Computed values

formula; space group; theory; result
Rb₂KRuOF₅; I4mm, No. 107; r²SCAN shifted to the HSE06 gap; "refractive index for 589 nm light polarised normal to the c axis 1.53; n (E ∥ c, λ = 589 nm) 1.69"
Sc₂SbTe; R3̄m, No. 166; r²SCAN+rVV10; bulk modulus B 70 GPa